First-principles data

When orthorhombic LaNiCu2Ga (Imm2) is calculated with DFT-r2SCAN, the electrons per atom (filled shells, La 5d) is 2.3, the band centre from the Fermi level (filled shells, La 5d) is -2.50 eV, the electrons per atom (filled shells, La 4f) is 0.2, the band centre from the Fermi level (filled shells, La 4f) is -1.74 eV, the electrons per atom (filled shells, Ni 3d) is 8.9 and the band centre from the Fermi level (filled shells, Ni 3d) is -1.73 eV.